Calculated properties

Sc₆Ge₂TeS₃ (C2/m, No. 12) by DFT-r2SCAN -> stiffness coefficient c11 180 GPa, stiffness coefficient c12 38.0 GPa, stiffness coefficient c13 35.8 GPa, stiffness coefficient c22 152 GPa, stiffness coefficient c23 61.6 GPa, stiffness coefficient c33 156 GPa
Ti6PtAl2 (P-62m) by DFT-r2SCAN -> stiffness coefficient c11 226 GPa, stiffness coefficient c12 110 GPa, stiffness coefficient c13 79.6 GPa, stiffness coefficient c33 207 GPa, stiffness coefficient c44 75.8 GPa